DFT (PBEsol) predicts that Nb4Pd5Pt (No. 38) has a unit cell volume (20 atoms) of 310.7 Å³ and a volume per atom of 15.54 Å³.

PBE+U predicts that Bi2Mo3O12 (P21/c) has a volume of the conventional unit cell (Z = 4) of 1010 Å³.

r2SCAN meta-GGA gives HfTiNb2N4 (No. 10) a cell volume V of 85.21 Å³ and a number of atoms in the cell of 8.

r2SCAN0 predicts that BOF (No. 80) has a unit-cell volume of 350.4 Å³ and a number of atoms in the cell of 24.